YAgAuZn (space group F-43m) by DFT-r2SCAN → average Y Bader charge 1.75 e, average Ag Bader charge -0.62 e, average Au Bader charge -1.26 e, average Zn Bader charge 0.12 e
intermetallic ZrFeCo (space group Imma, no. 74) by DFT-r2SCAN → average Zr Bader charge 1.37 e, average Fe Bader charge -0.49 e, average Co Bader charge -0.88 e
Sc2Cu6Al (space group P-3m1) by DFT-r2SCAN → average Sc Bader charge 1.60 e, average Cu Bader charge -0.72 e, average Al Bader charge 1.12 e
intermetallic Ti<sub>5</sub>Rh<sub>4</sub>Ir (space group P4/mmm, no. 123) by DFT-r2SCAN → average Ti Bader charge 1.45 e, average Rh Bader charge -1.41 e, average Ir Bader charge -1.59 e
Rb<sub>2</sub>Cr<sub>2</sub>NpS<sub>6</sub> (rubidium chromium neptunium sulfide) (space group C2/m, no. 12) by DFT-r2SCAN → average Rb Bader charge 0.82 e, average Cr Bader charge 1.41 e, average Np Bader charge 2.01 e, average S Bader charge -1.08 e
Mg4Pd2Ga5 (space group P2/m) by DFT-r2SCAN → average Mg Bader charge 1.57 e, average Pd Bader charge -1.51 e, average Ga Bader charge -0.65 e
intermetallic HfTi<sub>2</sub>Ga<sub>4</sub> (space group I4/mmm, no. 139) by DFT-r2SCAN → average Hf Bader charge 1.41 e, average Ti Bader charge 1.06 e, average Ga Bader charge -0.88 e
Mn<sub>2</sub>TiO<sub>6</sub> (manganese titanium oxide) (space group C2/m, no. 12) by r2SCAN+U+rVV10 → average Mn Bader charge 1.99 e, average Ti Bader charge 2.37 e, average O Bader charge -1.06 e
C<sub>24</sub>H<sub>28</sub>Cl<sub>4</sub>N<sub>4</sub>O<sub>4</sub>Pt (space group P-1, no. 2) by r2SCAN+rVV10 → average N Bader charge -0.96 e, average H Bader charge 0.10 e, average Pt Bader charge 1.23 e, average C Bader charge 0.23 e, average O Bader charge -0.98 e, average Cl Bader charge -0.45 e
AuSn (space group Fm-3m) by DFT-r2SCAN → average Au Bader charge -0.77 e, average Sn Bader charge 0.77 e
intermetallic Nb<sub>2</sub>RhZn (space group P4/mmm, no. 123) by DFT-r2SCAN → average Nb Bader charge 0.75 e, average Rh Bader charge -1.18 e, average Zn Bader charge -0.33 e
Ca3Ag7Zn4 (space group C2/m) by DFT-r2SCAN → average Ca Bader charge 1.42 e, average Ag Bader charge -0.55 e, average Zn Bader charge -0.10 e
Bi6 Co1 O16 S2 (space group C2, no. 5) by r2SCAN+U → average Bi Bader charge 1.98 e, average Co Bader charge 1.44 e, average S Bader charge 4.05 e, average O Bader charge -1.34 e